Computed values

* La4Sb2N [No. 139]: r2SCAN+rVV10 intraband plasma frequency 2.82 eV, √⟨v_F²⟩ 3.82 ×10⁵ m/s, interconnect figure of merit ρλ 25.9 ×10⁻¹⁶ Ω m², min. plasma freq. 2.33 eV, largest principal value of ω_p 3.04 eV, resistivity × MFP along the best axis 23.2 ×10⁻¹⁶ Ω m²
* TiNb2Mn [No. 139]: r2SCAN meta-GGA elastic tensor component C11 235 GPa, elastic tensor component C12 190 GPa, elastic tensor component C13 135 GPa, elastic tensor component C33 216 GPa, elastic tensor component C44 60.8 GPa, elastic tensor component C66 85.8 GPa
* TiSnS3 [Pnma], holes: HSE06 + SOC thermopower at 600 K for a doping level of 1e+18 cm⁻³ 559 μV/K, thermopower at 600 K for a doping level of 1e+19 cm⁻³ 364 μV/K, thermopower at 600 K for a doping level of 1e+20 cm⁻³ 178 μV/K, thermopower at 600 K for a doping level of 1e+21 cm⁻³ 41 μV/K
* Sc6Pd2In [No. 71]: r2SCAN meta-GGA number of electrons in occupied 3d states per Sc atom 1.8, centroid of the occupied Sc 3d PDOS (E_F = 0) -1.40 eV, number of electrons in occupied 4d states per Pd atom 9.2, centroid of the occupied Pd 4d PDOS (E_F = 0) -3.98 eV, number of electrons in occupied 5s states per In atom 1.3, centroid of the occupied In 5s PDOS (E_F = 0) -5.95 eV
* LaPtAu [No. 12]: r2SCAN meta-GGA average Bader charge of La 1.65 e, average Bader charge of Pt -0.99 e, average Bader charge of Au -0.66 e
* TlCrSn2Cl8 [No. 2]: r2SCAN + SOC MAE per unit volume 0.017 MJ/m³, magnetocrystalline energy 0.034 meV per magnetic atom, net spin magnetization 0.11 T
* Cr3B7O13Br [F-43c]: r2SCAN+U B/G 1.58, speed of longitudinal sound waves 9.00 km s⁻¹, shear-wave speed c_s 5.27 km s⁻¹, average sound velocity 5.85 km s⁻¹, characteristic Debye temperature Θ 827 K, minimum lattice thermal conductivity κ_min 2.5 W m⁻¹ K⁻¹
* WMn2B4 [No. 71]: r2SCAN meta-GGA ω_p,mid/ω_p,max (principal values) 1, solar-weighted absorptance of a planar surface 42 %, visible light transmittance of a film 200 nm thick 0.00 %, plasmonic figure of merit −ε′/ε″ at 555 nm 0.00, optical reflectance for 555 nm light 54 %, polarization contrast in reflectance at 555 nm 0 points
* MgHgS2 [Cm], +2% biaxial strain in the (001) plane, other dimensions held: DFT (PBEsol) E(ε) − E(0) 7.314 meV per atom, mean in-plane normal stress in the tension-positive convention 2.422 GPa
* HfI4 [C2/c], F on I's site, site 8f at 0.05 0.37 0.12, in the growth that favours it most: r2SCAN+rVV10 with HSE06 band edges defect formation energy E^f for a mid-gap Fermi level 0.53 eV
* Sr3Ga3Ge2NbO14 [P321], at 600 K: r2SCAN meta-GGA force from third-order IFCs as % of that from second-order IFCs at classical thermal displacements 23, four-phonon share of heat-carrying phonon scattering in per cent 24, percentage of κ_lat carried by phonon coherences 54
* Ni8ZnP2 [No. 2]: r2SCAN meta-GGA mean Bader basin volume V_Bader of Ni 10.6 Å³, mean Bader basin volume V_Bader of Zn 11.2 Å³, mean Bader basin volume V_Bader of P 12.2 Å³
* K3Sc3HfS8 [R-3m]: HSE06 hybrid DFT calculated bandgap energy 2.55 eV
* lanthanum iron borate (LaFe3(BO3)4) [No. 155], (11-23) face, O termination above a half layer of O, La (out of LaO), a half layer of B, a half layer of O, O, BO, a half layer of Fe, O (out of 3 O) and O, from the bulk band edges: r2SCAN+U VBM depth below vacuum 6.49 eV
* Au8Zn2Si [No. 71]: r2SCAN meta-GGA number of electrons in occupied 5d states per Au atom 9.7, centroid of the occupied Au 5d PDOS (E_F = 0) -4.85 eV, number of electrons in occupied 3d states per Zn atom 10, centroid of the occupied Zn 3d PDOS (E_F = 0) -7.76 eV, number of electrons in occupied 3p states per Si atom 3.2, centroid of the occupied Si 3p PDOS (E_F = 0) -4.90 eV
* ordered Cd0.2Hg0.8S0.2Se0.8 [No. 44], (010) face, slab thickness = 8.6 Å: optB88-vdW VBM depth below vacuum 5.66 eV